First-principles data

* orthorhombic Ga5Ru2Ba [Immm]: r2SCAN average DOS within approximately ±0.2 eV of the Fermi level 0.480 states/eV per atom, arithmetic mean of the Voigt and Reuss shear moduli 28.07 GPa, Hill Young's modulus E_H 71.26 GPa, Poisson's ratio from the Hill-averaged bulk and shear moduli 0.270, isotropic aggregate V_P 3.617 km s⁻¹, S-wave velocity of the polycrystalline material 2.031 km s⁻¹
* rhombohedral Sb4Te3 [R-3m]: r2SCAN+rVV10 volume-normalized absorption cross section of a small nanosphere in water (400–700 nm) 7.0 μm²/μm³, volume-normalized absorption cross section of a small nanosphere in water (700–1350 nm) 1.8 μm²/μm³
* In5Al2As7 [I-4m2], neutral As-on-In antisite (site 1 of 3), 28-atom cell: PBEsol computed ε(lowest unoccupied) − ε(highest occupied) 0.088 eV
* monoclinic copper germanium telluride [Cc]: r2SCAN+rVV10 bulk modulus 58 GPa